Calculated properties

Within PBEsol, BeAl6O10 (space group P21/c) is found to have a unit cell volume (Z = 8) of 1187 Å³ and a volume per atom of 8.730 Å³.